{"compound": "SrLaAuZn", "space_group": "P4mm", "method": "DFT (r2SCAN)", "interband ε2 at 3 eV": 4.7, "interband ε2 at 5 eV": 5.4}
{"compound": "tetragonal Hf4 In1 Pd5", "space_group": "P4/mmm", "method": "DFT (r2SCAN)", "formation energy from the elements [eV atom⁻¹]": -0.63}
{"compound": "Lu4Te3S3", "space_group": "Pm", "method": "hybrid DFT (HSE06)", "remark": "doubtful: the cell and its end members may not have kept one structure", "excess enthalpy over a mechanical mixture of P21/m Lu2Te3 and P21/m Lu2S3 [meV per atom]": 32.77}
{"compound": "monoclinic Ag1 Sb1 Se1 Te1", "space_group": "Cm", "method": "r²SCAN+rVV10", "formation energy from the elements [eV atom⁻¹]": -0.10}
{"compound": "M'-YTaO4", "space_group": "P2/c", "system": "ruthenium dopant on a tantalum site (Ru_Ta), 1 of 4 replaced", "method": "DFT (PBEsol)", "substitution energy [eV]": 7.84}
{"compound": "Hf2WTe2", "space_group": "I4/mmm", "method": "optB88-vdW", "magnetization M [Bohr magnetons per atom]": 0.00}
{"compound": "(001)-oriented triclinic Al1 Ba2 O16 Sr6 V3 surface", "space_group": "P-1", "system": "on: anion", "method": "r²SCAN+U", "H adsorption energy at an anion site [eV]": -0.99}
{"compound": "tetragonal Au1 In3 Ti4", "space_group": "P4/mmm", "method": "DFT (PBEsol)", "min. optical phonon freq. at Γ (imag. as negative) [1/cm]": 57.29, "phonon-limited in-plane resistivity ρab at 300 K [uOhm cm]": 21.73, "e-ph resistivity at 300 K (I ∥ c) [uOhm cm]": 54.17, "electronic mean free path ℓ at 300 K [nm]": 5.660}
{"compound": "orthorhombic Cd2 S1 Se2 Sn2 Te1", "space_group": "Pmm2", "method": "PET-MAD-S 1.6 (machine-learned potential)", "min. optical phonon freq. at Γ (imag. as negative) [1/cm]": -60.58}
{"compound": "orthorhombic B1 Co1 Fe1", "space_group": "Fmmm", "method": "DFT (r2SCAN)", "average Bader volume per Fe atom [Å3]": 9.3, "average Bader volume per Co atom [Å3]": 9.7, "average Bader volume per B atom [Å3]": 7.5}
{"compound": "orthorhombic Al1 Ba2 S5 Sc1", "space_group": "Cmc21", "method": "r²SCAN+rVV10", "theoretical electronic band gap [eV]": 2.25}
{"compound": "orthorhombic Bi1 Np1 O8 Tl2", "space_group": "Cmmm", "method": "DFT (r2SCAN)", "N(EF) including spin-orbit coupling [per eV per atom]": 0.11}
{"compound": "orthorhombic Fe1 K1 S3 Ti1", "space_group": "Cmcm", "method": "r²SCAN shifted to the HSE06 gap", "theoretical absorption onset relative to the band gap [eV]": 0.22, "photon energy at which the direct absorption coefficient reaches 10 μm⁻¹ [eV]": 1.30, "direct optical absorption coefficient α at λ = 589 nm [per μm]": 45, "ideal solar cell efficiency η (thickness L = 0.5 μm, direct absorption) [%]": 26.1}
{"compound": "KC3O3", "space_group": "Fddd", "method": "DFT (r2SCAN)", "Frohlich constant for electrons": 6.45, "mean polar LO phonon energy [meV]": 35}
{"compound": "orthorhombic Cd1 Hg1 S2", "space_group": "Pmn21", "system": "sulfur-on-cadmium antisite (S_Cd)", "method": "r²SCAN+rVV10 with HSE06 band edges", "remark": "further charges may be stable", "(+1/+2) defect level above the top of the valence band [eV]": 0.19, "(+1/+2) defect level below the bottom of the conduction band [eV]": 1.05, "(0/+1) defect level above the top of the valence band [eV]": 0.78, "(0/+1) defect level below the bottom of the conduction band [eV]": 0.46}
{"compound": "NiC2O4", "space_group": "P21/c", "system": "at 600 K", "method": "r²SCAN+U", "median phonon group velocity (heat-carrying modes, minimum-κ direction) [km s⁻¹]": 2.6, "median lifetime of heat-carrying phonons along the direction of lowest thermal conductivity [ps]": 3.4}